- TaOBr3 (C2/m), Zr on Ta's site: r2SCAN+rVV10, against HSE06's band edges dopant acceptor ionisation energy from the valence-band edge 0.72 eV, deepest defect transition level, from the nearer of the VBM and CBM 0.72 eV